Crystal; Space group; measured; Method; Result
Y5ScAl4; P4/mmm; -; DFT-r2SCAN; "modulus of elasticity in shear 38.2 GPa; tensile modulus 94.9 GPa; Poisson's coefficient ν 0.24; ρ 4.02 g/cm³; bulk modulus −V(∂P/∂V) 61.1 GPa; universal anisotropy 2.4"
Tl₃CdICl₄; C2/m; -; r2SCAN+rVV10; "modulus of elasticity in shear 5 GPa; tensile modulus 13 GPa"
CoMnN₂; I4̄2d; -; DFT-r2SCAN; "modulus of elasticity in shear 59 GPa; tensile modulus 157 GPa"
La₂Ir₄AuSn₃; P4̄m2; -; DFT-r2SCAN; "modulus of elasticity in shear 33.6 GPa; tensile modulus 93.2 GPa; Poisson's coefficient ν 0.39; ρ 12.3 g/cm³; bulk modulus −V(∂P/∂V) 137 GPa; universal anisotropy 0.10"
ordered Sn₀.₅Ge₀.₅S; Pmc2₁; -; r2SCAN+rVV10; "modulus of elasticity in shear 24 GPa; tensile modulus 58 GPa"
Ba₃Fe₂IrO₉; P3̄m1; -; r2SCAN+U; "modulus of elasticity in shear 68.8 GPa; tensile modulus 178 GPa; Poisson's coefficient ν 0.29; ρ 7.23 g/cm³; bulk modulus −V(∂P/∂V) 141 GPa; universal anisotropy 0.97"
NiPt; I4₁/amd; -; DFT-r2SCAN; "modulus of elasticity in shear 77 GPa; tensile modulus 209 GPa"
La3InSe6; Cmc21; -; r2SCAN+rVV10; "modulus of elasticity in shear 21.5 GPa; tensile modulus 56.6 GPa; Poisson's coefficient ν 0.32; ρ 5.56 g/cm³; bulk modulus −V(∂P/∂V) 51.5 GPa; universal anisotropy 0.27"
Pb(OH)Cl; Pnma; density = 6.24 g/cm³ (laurionite); DFT-r2SCAN; "modulus of elasticity in shear 11.3 GPa; tensile modulus 30.4 GPa; Poisson's coefficient ν 0.35; ρ 6.12 g/cm³; bulk modulus −V(∂P/∂V) 33.2 GPa; universal anisotropy 0.73"
PbMn(PO₄)₂; C2/m; -; r2SCAN+U; "modulus of elasticity in shear 53.4 GPa; tensile modulus 132 GPa; Poisson's coefficient ν 0.24; ρ 5.03 g/cm³; bulk modulus −V(∂P/∂V) 74.1 GPa; universal anisotropy 0.78"
Na₄ReN₃; Cc; -; DFT-r2SCAN; "modulus of elasticity in shear 19 GPa; tensile modulus 50 GPa"
Tb₃Tl₅; Cmcm; -; DFT-r2SCAN; "modulus of elasticity in shear 24.6 GPa; tensile modulus 65.1 GPa; Poisson's coefficient ν 0.32; ρ 11.7 g/cm³; bulk modulus −V(∂P/∂V) 61.7 GPa; universal anisotropy 0.26"
Gd₃TaO₇; Pnma; -; DFT-r2SCAN; "modulus of elasticity in shear 77.9 GPa; tensile modulus 196 GPa; Poisson's coefficient ν 0.26; ρ 8.42 g/cm³; bulk modulus −V(∂P/∂V) 129 GPa; universal anisotropy 0.39"
AgBi₂RuO₈; Cmmm; -; DFT-r2SCAN; "modulus of elasticity in shear 54.6 GPa; tensile modulus 146 GPa; Poisson's coefficient ν 0.33; ρ 8.01 g/cm³; bulk modulus −V(∂P/∂V) 144 GPa; universal anisotropy 2.5"
Ti₂Mn₃Al; P6₃/mmc; -; DFT-r2SCAN; modulus of elasticity in shear 79 GPa
Pd₂Cu; I4/mmm; -; DFT-r2SCAN; "modulus of elasticity in shear 54.5 GPa; tensile modulus 148 GPa; Poisson's coefficient ν 0.36; ρ 11.1 g/cm³; bulk modulus −V(∂P/∂V) 178 GPa; universal anisotropy 1.8"
Pt₄Cu₃; R3; -; DFT-r2SCAN; "modulus of elasticity in shear 63.2 GPa; tensile modulus 173 GPa; Poisson's coefficient ν 0.37; ρ 16.6 g/cm³; bulk modulus −V(∂P/∂V) 222 GPa; universal anisotropy 0.89"
Heusler LuNi₂Sn; -; -; DFT-r2SCAN; "modulus of elasticity in shear 46.1 GPa; tensile modulus 124 GPa; Poisson's coefficient ν 0.34; ρ 10.7 g/cm³; bulk modulus −V(∂P/∂V) 132 GPa; universal anisotropy 0.03"
PdPtZn₂; P4/mmm; -; DFT-r2SCAN; "modulus of elasticity in shear 67.8 GPa; tensile modulus 181 GPa; Poisson's coefficient ν 0.33; ρ 12.8 g/cm³; bulk modulus −V(∂P/∂V) 178 GPa; universal anisotropy 0.67"
Mn2FeSn; Imm2; -; DFT-r2SCAN; "modulus of elasticity in shear 44.6 GPa; tensile modulus 115 GPa; Poisson's coefficient ν 0.29; ρ 7.70 g/cm³; bulk modulus −V(∂P/∂V) 91.6 GPa; universal anisotropy 3.7"
ordered In₀.₅Ga₀.₅Te; Cm; -; DFT-r2SCAN; "modulus of elasticity in shear 10 GPa; tensile modulus 24 GPa"
MnPt2; Cmcm; -; DFT-r2SCAN; "modulus of elasticity in shear 79.9 GPa; tensile modulus 212 GPa; Poisson's coefficient ν 0.32; ρ 16.5 g/cm³; bulk modulus −V(∂P/∂V) 201 GPa; universal anisotropy 0.63"
Ba₄Ta₂O₉; P3̄c1; -; DFT-r2SCAN; "modulus of elasticity in shear 26.5 GPa; tensile modulus 72.0 GPa; Poisson's coefficient ν 0.36; ρ 6.76 g/cm³; bulk modulus −V(∂P/∂V) 78.1 GPa; universal anisotropy 1.9"
CrMoO3; P2/c; -; r2SCAN+U; "modulus of elasticity in shear 84 GPa; tensile modulus 223 GPa"